First-principles data

Q: What does r2SCAN give for La3BO3N2 (Pnma, orthorhombic)?
A: The electric field gradient (EFG) V_zz at boron nuclei is 2.24 ×10²¹ V/m², the EFG asymmetry parameter η at the B site is 0.57, the size of the B NMR quadrupolar coupling C_Q is 2.20 MHz and the highest B NQR frequency is 1.16 MHz.

Task: estimate the r²SCAN+rVV10 result for Ba4Ti3O10 (Fmm2, orthorhombic).
Answer: mean atomic volume 14 Å³ per atom

Q: What does r2SCAN give for Cu3VTe3Se (R3m, rhombohedral)?
A: The incompressibility is 36 GPa.

Task: estimate the r2SCAN result for MgPd4P2 (Cmmm, orthorhombic).
Answer: ε″ (interband, 0.5 eV) 39, ε″ (interband, 0.75 eV) 37, ε″ (interband, 1 eV) 42, ε″ (interband, 1.25 eV) 37, ε″ (interband, 1.5 eV) 24 and ε″ (interband, 2 eV) 13

Task: estimate the GW (G0W0@r²SCAN) result for Rb2KAg3Sb2 (R-3m, rhombohedral) (biaxial ε_∥ = +1%, (10-10) plane).
Answer: theoretical direct gap E_g,dir 2.037 eV

Task: estimate the r2SCAN result for KGaSi3O8 (P-1, triclinic).
Answer: size of the Ga NMR quadrupolar coupling C_Q 11.5 MHz and highest Ga NQR frequency 5.97 MHz

Q: What does r2SCAN give for CuMg4O5 (I4/mmm, tetragonal)?
A: The μ_0M_s is 0.13 T and the spin polarization at E_F is -100 %.

Task: estimate the r2SCAN result for Sr2Ni5Cu5 (Pmmm, orthorhombic).
Answer: μ_0M_s 0.043 T and spin polarization at E_F -32 %

Q: What does r²SCAN+rVV10 give for AgZn2Cl5 (Cmcm, orthorhombic)?
A: The m_e* along b is 0.43 m_0, the electron effective mass along the c axis is 0.44 m_0 and the electron m* (∥ a) is 0.50 m_0.

Q: What does r2SCAN give for Hg2O2HBr (Cmmm, orthorhombic)?
A: The hole eff. mass (c direction) is 1.2 m_0, the effective hole mass parallel to b is 1.6 m_0 and the hole mass along the a-axis is 2.7 m_0.

Task: estimate the r2SCAN result for LaYGa2Al2 (P-3m1).
Answer: unscreened plasma frequency 4.00 eV, v_F,rms 5.54 ×10⁵ m/s, figure of merit ρ_0λ 17.6 ×10⁻¹⁶ Ω m², lowest plasma frequency ω_p 3.39 eV, largest principal plasma frequency 4.27 eV and product of bulk resistivity and mean free path (ρ_0λ) along the optimal axis 15.9 ×10⁻¹⁶ Ω m²

Q: What does r2SCAN give for V4GaSnN2 (P-6m2, hexagonal)?
A: The mean atomic volume is 13 Å³ per atom.